Simulation summary

[r2SCAN meta-GGA] ScGa3Al2 [Cmmm]: bulk modulus K = 82 GPa
[r2SCAN meta-GGA] orthorhombic RbSF5 [Pnma, no. 62]: bulk modulus K = 16 GPa
[r2SCAN meta-GGA] orthorhombic Zr5Cu6 [Cmmm, no. 65]: bulk modulus K = 123 GPa
[r2SCAN meta-GGA] hexagonal ZnZr4N3 [P6_3/mmc, no. 194]: bulk modulus K = 180 GPa
[r2SCAN meta-GGA] monoclinic Mg8RhGe2 [C2/m, no. 12]: bulk modulus K = 57 GPa
[r2SCAN meta-GGA] monoclinic Sr8Ga2Sn [C2/m, no. 12]: bulk modulus K = 20 GPa
[r2SCAN+rVV10] triclinic (C4H4N2)(C6H2O2F4) [P-1, no. 2]: bulk modulus K = 16 GPa
[r2SCAN meta-GGA] monoclinic Zr3Cu2Al4 [C2/m, no. 12]: bulk modulus K = 122 GPa
[r2SCAN meta-GGA] monoclinic IrSiTe [P2_1/c, no. 14]: bulk modulus K = 144 GPa
[r2SCAN+D4] triclinic C4H2ON3ClF6 [P-1, no. 2]: bulk modulus K = 11 GPa
[r2SCAN meta-GGA] Sr8Be2GeSi5B4O28 [P-4]: bulk modulus K = 125 GPa
[r2SCAN meta-GGA] DyNiSb [F-43m]: bulk modulus K = 101 GPa